Computed values

Crystal	Space group	Theory	Formation energy [eV per atom]
CuYLa$_{2}$O$_{6}$	#10	AM05	-2.72